Simulation summary

Task: estimate the HSE06 result for Al on Hf's site next to Al on Hf's site in monoclinic HfO2 in P21/c.
Answer: complex binding energy (> 0 is attractive) for Al(Hf)× + Al(Hf)× ⇌ (Al(Hf)-Al(Hf))× 1.85 eV and complex binding energy (> 0 is attractive) for Al(Hf)′ + Al(Hf)′ ⇌ (Al(Hf)-Al(Hf))′′ -0.02 eV

Task: estimate the r2SCAN result for Cr3C2 in R-3c.
Answer: elastic constant C11 332 GPa, elastic constant C12 111 GPa, elastic constant C13 131 GPa, elastic constant C33 348 GPa, elastic constant C44 137 GPa and elastic constant C14 -7.2 GPa

Task: estimate the r2SCAN result for BaAg2InGe in No. 44.
Answer: DOS(EF) 0.42 per eV per atom

Q: What does r2SCAN give for Ba2PdAg2 in No. 12?
A: The EFG tensor eigenvalue Vzz for Pd is 7.62 ×10²¹ V/m², the asymmetry parameter η of the Pd EFG tensor is 0.50, the Pd NQCC (absolute value) is 122 MHz and the position of the highest-frequency peak in the palladium NQR spectrum is 34.9 MHz.

Q: What does PBEsol give for Sr2GaSbP in No. 11?
A: The near-Fermi-level density of states (DOS, window half-width ≈ 0.2 eV) is 0.366 states/eV per atom.

Q: What does r2SCAN give for EuGeN2 in I-42d?
A: The Nv at 300 K is 9.6e+20 cm⁻³, the energy offset ΔE to the next same-spin valence band is 0.00 eV and the energy separation between the spin-up and spin-down valence-band maxima is 2.58 eV.

Q: What does r²SCAN+U give for Ba2CrTaO6 in No. 225?
A: The vibrational contribution to the free energy at 50 K is 60 meV/atom, the vibrational contribution to the free energy at 100 K is 58 meV/atom, the vibrational contribution to the free energy at 200 K is 48 meV/atom, the vibrational contribution to the free energy at 298 K is 30 meV/atom, the vibrational contribution to the free energy at 600 K is -63 meV/atom and the vibrational contribution to the free energy at 1000 K is -242 meV/atom.

Q: What does r²SCAN with HSE06 band edges give for the Al vacancy (V(Al)) in Al5C3N in No. 186 (2b position, fractional coordinates 1/3, 2/3, 0.89) (remark: further charges may be stable)?
A: The emission FWHM at 300 K for hole capture in charge state -3 is 0.43 eV.

Task: estimate the r²SCAN+rVV10 result for C16H18BrNO2 in No. 4.
Answer: NN H–N separation 1.04 Å, NN C–H separation 1.08 Å, NN C–O separation 1.25 Å, C–C nearest-neighbor distance 1.39 Å and NN C–Br separation 1.91 Å

Q: What does rVV10 give for lillianite (Pb3Bi2S6) (remark: from a calculation that gave no moduli)?
A: The elastic tensor component C11 is 93.2 GPa, the elastic tensor component C12 is 41.9 GPa, the elastic tensor component C13 is 33.2 GPa, the elastic tensor component C33 is 84.9 GPa, the elastic tensor component C44 is -0.1 GPa and the elastic tensor component C66 is 36.1 GPa.

Task: estimate the r2SCAN result for AgAlCr4S8 in No. 216.
Answer: average on-site IFC (Ag) 84 N/m, average on-site IFC (Al) 167 N/m, average on-site IFC (Cr) 190 N/m and average on-site IFC (S) 158 N/m

Task: estimate the PBEsol result for Ti3PtN in No. 221 (lattice fixed to that of Cr3PtN).
Answer: minimum optical phonon frequency ω_min at the Γ point (imaginary modes negative) 192.0 cm-1

Task: estimate the revTPSS result for ReIrAl3 in No. 141.
Answer: enthalpy of formation -0.5 eV atom⁻¹

Task: estimate the r2SCAN result for BaUO2(PO4)F in No. 14 (300 K).
Answer: lattice thermal conductivity along the a axis within a single 100 nm grain 0.94 W m⁻¹ K⁻¹, κL ∥ b (within one 100 nm grain) 0.94 W m⁻¹ K⁻¹ and phonon thermal conductivity in the c direction inside one 100 nm grain 0.57 W m⁻¹ K⁻¹

Task: estimate the r2SCAN result for the (101) surface of Y2Pd5Si2 in P4/mmm (ending in half a plane of YPd over Pd).
Answer: average surface energy 1.77 J/m^2 and mean direction-averaged surface stress (tensile positive) 0.8 N/m

Q: What does r2SCAN give for KAg9Zn2 in No. 141?
A: The volume is 19 A^3/atom.

Task: estimate the GW (G₀W₀@HSE06) result for Sc2SSeH2 in No. 164.
Answer: calculated bandgap 2.3 eV

Task: estimate the PBEsol+DMFT result for GdRuO4 in No. 14 (remark: not the ground state).
Answer: maximum PM-phase persistent d-shell moment 1.330 μ_B and highest instantaneous on-site magnetic moment of the d electrons 2.068 μ_B

Task: estimate the r²SCAN+rVV10 with HSE06 band edges result for the Ca4P2O(001)/CaB2O4(101) interface.
Answer: VBO (Ca4P2O − CaB2O4) 4.22 eV and CBO (Ca4P2O − CaB2O4) -0.967 eV

Task: estimate the r²SCAN, harmonic result for BaW2O6 in No. 12 (element: Ba).
Answer: min. optical phonon freq. at Γ (DFT-r2SCAN, neg. if imag.) 83 cm-1, highest Γ-point phonon frequency without LO-TO splitting (r2SCAN) 769 cm-1, minimum r2SCAN phonon frequency at cell-doubling zone-boundary points (negative if imaginary) 34 cm-1, softest unstable phonon frequency calculated with the r2SCAN functional (negative, or 0 if there is none) 0 cm-1, max. phonon freq. (r2SCAN) 802 cm-1 and first moment of the normalized r2SCAN phonon density of states 361 cm-1

Task: estimate the r2SCAN result for HfCoGe in No. 62 (+4.5% (010) biaxial strain).
Answer: a 6.736 Å, lattice parameter b 3.726 Å, unit cell dimension c 7.447 Å, D_calc 11.02 g/cc, average nearest-neighbor distance 2.494 Å and d_min(Co–first shell) 2.386 Å

Task: estimate the r2SCAN result for the ZrRu–AlAs(001) interface.
Answer: specific interface energy γi 1.02 J/m^2

Q: What does r²SCAN+rVV10 give for InGaTeS2 in Cmc21?
A: The D_calc is 4.91 g/cc, the decomposition energy (negative if stable) is 25 meV/atom and the atomisation energy per atom is 3.52 eV atom⁻¹.

Q: What does rev-vdW-DF2 give for FeSbSe in No. 14?
A: The D_calc is 7.86 g/cc and the decomposition energy (negative if stable) is -79 meV/atom.
Measurements on it find a density of 7.65 g/cm³ (arsenopyrite type, 298 K, X-ray density).

Task: estimate the r2SCAN result for MnPt9Sn2 in No. 123.
Answer: volume 16 A^3/atom

Q: What does r²SCAN with HSE06 band edges give for Ca vacancy in K2Ca6Si4O15 in P2/c (site 2e at 0 0.7 0.25, in the growth that favours it most) (remark: further charges may be stable)?
A: The E_form at the VBM (q = +1) is 4.65 eV, the E_form at the VBM (q = 0) is 4.35 eV, the E_form at the VBM (q = -1) is 4.43 eV and the E_form at the VBM (q = -2) is 6.32 eV.

Q: What does r²SCAN+U give for Ni(NO3)2 in R-3?
A: The enthalpy of formation is -0.6 eV atom⁻¹.
Experiment gives Ni(NO3)2 (phase not stated) a formation enthalpy of -99.2 kcal/mol (298 K).

Task: estimate the r2SCAN result for YPt2In2 in No. 129.
Answer: N_4d(EF) of Y in states/(eV·Y atom) 0.66, N_5d(EF) of Pt in states/(eV·Pt atom) 0.21, N_5s(EF) of In in states/(eV·In atom) 0.046 and N_5p(EF) of In in states/(eV·In atom) 0.43

Q: What does r²SCAN with spin–orbit coupling give for ScBr2Cl in No. 12?
A: The magnitude of the valence-band spin splitting is 0.00 meV, the linear-in-k valence-band spin-splitting parameter is 0.00 eV Å, the conduction-electron spin splitting is 0.00 meV and the k-linear conduction-band spin-splitting coefficient is 0.00 eV Å.

Q: What does r2SCAN give for the HfOs–AlN(000-1) interface?
A: The specific interface energy γi is 2.53 J/m^2.

Q: What does r²SCAN+rVV10 give for Ca6Se5 in No. 12 (600 K)?
A: The upper cut-off frequency enclosing 50% of the integrated spectral thermal conductivity κ(ω) is 58 cm-1 and the upper cut-off frequency enclosing 90% of the integrated spectral thermal conductivity κ(ω) is 118 cm-1.

Task: estimate the optB88-vdW result for rock-salt CaSe.
Answer: volume 26 A^3/atom